First-principles data

| crystal | theory | remark | RI at 1550 nm |
|---|---|---|---|
| amorphous AsTeSe (atomic ratio As:Te:Se = 14:27:59) | r2SCAN with HSE06's shift | - | 3.422 |
| amorphous AsSbTe (atomic ratio As:Sb:Te = 18:39:43) | r2SCAN with HSE06's shift | a learned potential made the glass | 5.105 |
| amorphous Ge3Te7 | r2SCAN with HSE06's shift | a learned potential made the glass | 4.434 |
| amorphous SbTeSe (atomic ratio Sb:Te:Se = 34:39:27) | r2SCAN with HSE06's shift | a learned potential made the glass | 4.306 |
| amorphous Ge2TeSe2 | r2SCAN with HSE06's shift | a learned potential made the glass | 3.417 |
| amorphous Ge29Te61Se10 | r2SCAN with HSE06's shift | a learned potential made the glass | 3.989 |
| amorphous GeSbS (atomic ratio Ge:Sb:S = 49:15:36) | r2SCAN with HSE06's shift | a learned potential made the glass | 4.165 |
| amorphous GeSe (atomic ratio Ge:Se = 24:76) | r2SCAN with HSE06's shift | a learned potential made the glass | 2.428 |
| amorphous AsTeSe (atomic ratio As:Te:Se = 38:26:36) | r2SCAN with HSE06's shift | a learned potential made the glass | 3.598 |
| amorphous GeTe (atomic ratio Ge:Te = 36:64) | r2SCAN with HSE06's shift | a learned potential made the glass | 4.571 |
| amorphous Ge48As20S20Se12 | r2SCAN with HSE06's shift | a learned potential made the glass | 3.861 |